TiRh₃/6H-SiC(0001) metal-semiconductor junction by r²SCAN => interface energy 0.34 J/m²
Cu on ZnSe(001) by r²SCAN => interface energy 1.17 J/m²
MgY/AlN(101̄0) metal-semiconductor junction by r²SCAN => interface energy 0.66 J/m²
La₃Sn₇/AlGaAs₂(110) metal-semiconductor junction by r²SCAN => interface energy 0.12 J/m²